lutetium rhodium fluoride LuRhF$_{6}$ (space group #148)
functional: PET-MAD-S 1.6+D3(BJ) (machine-learned potential)
ΔE$_{f}$: -3.07 eV/atom

magnesium iron boride MgFeB$_{14}$ (space group #74)
functional: r2SCAN
ΔE$_{f}$: -0.08 eV/atom

Ni2ZrTi (space group Pm), 1 + 1 superlattice
functional: RPA@r²SCAN
remark: doubtful: it includes the strain energy of another functional's geometry
ΔE$_{f}$: -0.36 eV/atom

B-type thulium sesquioxide
functional: r2SCAN
ΔE$_{f}$: -3.96 eV/atom
experiment: Tm2O3 (cubic, Ia-3): formation enthalpy -1888.7 kJ/mol, or -3.915 eV/atom (298 K)

Sc5NbRu6 (space group Immm)
functional: r2SCAN
ΔE$_{f}$: -0.60 eV/atom

TaCo$_{5}$ intermetallic (space group #65)
functional: PET-OMat-S (machine-learned potential)
ΔE$_{f}$: -0.09 eV/atom

C$_{9}$H$_{6}$FNO$_{3}$S (space group #2)
functional: r²SCAN+rVV10
ΔE$_{f}$: -0.24 eV/atom

Al1 In4 P4 Sb1 (space group #44)
functional: PBEsol
ΔE$_{f}$: -0.20 eV/atom

bismuth neptunium oxide Bi$_{6}$NpO$_{12}$ (space group #148)
functional: r2SCAN
ΔE$_{f}$: -1.69 eV/atom

ScAuSn (space group P-6m2)
functional: PBEsol
ΔE$_{f}$: -0.68 eV/atom

lithium copper silver antimonide Li$_{4}$CuAgSb$_{2}$ (space group #51)
functional: r²SCAN+rVV10
ΔE$_{f}$: -0.46 eV/atom

Cs1 Cu1 F1 I1 (space group #156)
functional: r²SCAN+rVV10
ΔE$_{f}$: -1.53 eV/atom

hafnium tantalum vanadium carbide Hf$_{2}$Ta$_{3}$VC$_{6}$ (space group #164)
functional: PBEsol
ΔE$_{f}$: -0.77 eV/atom

Y2MnCo (space group Amm2)
functional: r2SCAN
ΔE$_{f}$: 0.00 eV/atom

manganese gallium silicide Mn$_{3}$Ga$_{9}$Si (space group #194)
functional: r2SCAN
ΔE$_{f}$: -0.06 eV/atom

potassium radium hydride K$_{4}$RaH$_{6}$ (space group #63)
functional: r2SCAN
ΔE$_{f}$: -0.32 eV/atom

silver mercury indium selenide AgHg$_{2}$InSe$_{4}$ (space group #121)
functional: PET-MAD-S 1.6 (machine-learned potential)
ΔE$_{f}$: -0.39 eV/atom

Pt$_{6}$SnBi intermetallic (space group #123)
functional: r2SCAN
ΔE$_{f}$: -0.17 eV/atom

barium yttrium molybdenum oxide Ba$_{4}$YMo$_{3}$O$_{12}$ (space group #71)
functional: r²SCAN+U
ΔE$_{f}$: -2.85 eV/atom

Al2 Co1 O8 Te1 (space group #65)
functional: r²SCAN+U
ΔE$_{f}$: -2.04 eV/atom

C$_{5}$H$_{2}$S$_{4}$ (space group #19)
functional: r²SCAN+rVV10
ΔE$_{f}$: 0.19 eV/atom

ordered CdS$_{0.8}$Te$_{0.2}$ (space group #160)
functional: SCAN+rVV10
ΔE$_{f}$: -0.68 eV/atom

ScNiRuGa (space group F-43m)
functional: r2SCAN
ΔE$_{f}$: -0.56 eV/atom

Ni$_{2}$Ag$_{3}$ intermetallic (space group #166)
functional: HSE06
remark: doubtful
ΔE$_{f}$: 0.14 eV/atom

O8 P2 Rb2 Sn1 (space group #147)
functional: r2SCAN
ΔE$_{f}$: -2.35 eV/atom

ilmenite-type CuVO3 (space group R-3)
functional: r²SCAN+U
ΔE$_{f}$: -1.80 eV/atom

Sc4Al3Ge (space group Pmm2)
functional: r2SCAN
ΔE$_{f}$: -0.53 eV/atom

Sc$_{3}$Pd$_{4}$Ga intermetallic (space group #123)
functional: r2SCAN
ΔE$_{f}$: -0.86 eV/atom

TiVGa6 (space group P4/mmm)
functional: r²SCAN+rVV10
ΔE$_{f}$: -0.32 eV/atom

thulium copper germanide Tm$_{3}$Cu$_{4}$Ge$_{4}$ (space group #71)
functional: r2SCAN
ΔE$_{f}$: -0.69 eV/atom

francium neptunium fluoride Fr$_{3}$NpF$_{6}$ (space group #12)
functional: r²SCAN+U
ΔE$_{f}$: -3.34 eV/atom

RbAlSn2Ge3 (space group P42/mmc)
functional: r2SCAN
ΔE$_{f}$: -0.07 eV/atom